Simulation summary

CoSi (Fm-3m, #225)
functional: DFT-PBE
unit cell volume (Z = 4): 102.1 Å³
volume per atom: 12.76 Å³

Li$_{2}$In$_{2}$GeSe$_{6}$ (Cc, #9)
functional: PBE+D3
unit cell volume: 1106 Å³
number of atoms in the cell: 44

Cs3Pd3Tl4 (R-3m)
functional: DFT-r2SCAN
unit cell volume (hexagonal axes): 1458 Å³
number of formula units Z: 3

LiTa$_{2}$N$_{3}$ (Immm, #71)
functional: DFT-r2SCAN
unit cell volume (12 atoms): 119.4 Å³